{"formula": "tetragonal LiCo₂GaSe₄", "sg": "I4̄2m", "xc": "SCAN+rVV10", "remark": "doubtful: it includes the strain energy of another functional's geometry", "ΔE_f [eV per atom]": -0.6}
{"formula": "tetragonal Hf₅BN₄", "sg": "I4/m", "xc": "DFT-PBEsol", "density of states N(E) averaged over approximately E_F ± 0.2 eV [states/eV per atom]": 0.253, "modulus of rigidity (Hill average) [GPa]": 181.9, "Hill-averaged Young's modulus [GPa]": 442.2, "elastic stiffness coefficient c11 [GPa]": 531.5, "elastic stiffness coefficient c12 [GPa]": 134.5, "elastic stiffness coefficient c13 [GPa]": 104.5}
{"formula": "rhombohedral YUCl₆", "sg": "R3̄", "xc": "r²SCAN+U", "V_zz at the Y nucleus [×10²¹ V/m²]": -0.42, "electric field gradient asymmetry η at the yttrium nucleus": 0.00, "V_zz at the Cl nucleus [×10²¹ V/m²]": 6.11, "electric field gradient asymmetry η at the chlorine nucleus": 0.35, "Cl NQCC (absolute value) [MHz]": 12.1, "highest pure quadrupole resonance frequency of chlorine [MHz]": 6.16}
{"formula": "RbCu2(CN)3·H2O", "sg": "P21/c", "xc": "r²SCAN+rVV10 shifted to the HSE06 gap", "optical absorption edge at 1 μm⁻¹ (direct transitions only) [eV]": 3.79, "computed onset–gap separation (E_onset − E_gap) [eV]": 0.11, "optical absorption edge at 10 μm⁻¹ (direct transitions only) [eV]": 4.15, "optical absorption coefficient for vertical transitions at a wavelength of 589 nm [per μm]": 0.00, "ideal solar cell efficiency for a 0.5 μm thick absorber with direct absorption only [%]": 0.3}
{"formula": "tetragonal Hf₂ZrGeO₈", "sg": "I4̄2m", "xc": "DFT (r2SCAN)", "mean atomic volume [A^3/atom]": 11}
{"formula": "tetragonal TiW₇", "sg": "P4/mmm", "xc": "DFT (r2SCAN)", "average self-force constant of Ti [N/m]": 237, "average self-force constant of W [N/m]": 303}
{"formula": "rhombohedral Y₄AgBiS₈", "sg": "R3m", "case": "conduction electrons", "xc": "r²SCAN + SOC", "S (900 K, doping 1e+18 cm⁻³) [uV/K]": -694, "S (900 K, doping 1e+19 cm⁻³) [uV/K]": -496, "S (900 K, doping 1e+20 cm⁻³) [uV/K]": -303, "S (900 K, doping 1e+21 cm⁻³) [uV/K]": -136}
{"formula": "NaCoRhF6", "sg": "P312", "xc": "r²SCAN+U", "average Na Bader charge [e]": 0.92, "average Co Bader charge [e]": 1.55, "average Rh Bader charge [e]": 1.66, "average F Bader charge [e]": -0.69}
{"formula": "monoclinic ordered AgAlS₀.₅Te₁.₅", "sg": "C2", "case": "under 1.5 GPa", "xc": "DFT-PBEsol", "minimum optical phonon frequency ω_min at the Γ point (imaginary modes negative) [cm⁻¹]": 22.89}
{"formula": "tetragonal ordered Mg₀.₇₅Cd₀.₂₅Te", "sg": "P4̄m2", "case": "Co_Mg defect, defect at 2f (0.5, 0.5, 0.25), synthesis conditions under which it forms most readily", "xc": "r²SCAN+rVV10 with HSE06 band edges", "formation energy (E_F = E_g/2) [eV]": 0.57}
{"formula": "monoclinic Mg₂LiInSe₄", "sg": "Cm", "xc": "DFT (r2SCAN)", "cell length a [Å]": 15.46, "lattice constant b [Å]": 4.212, "c-axis length [Å]": 7.325, "density ρ [g/cm³]": 3.837, "mean nearest-neighbour (NN) spacing [Å]": 2.548, "angle β between the conventional lattice vectors a and c [°]": 118.0}
{"formula": "Ta6Cr5Al", "sg": "Immm", "xc": "DFT (r2SCAN)", "mean atomic volume [A^3/atom]": 15}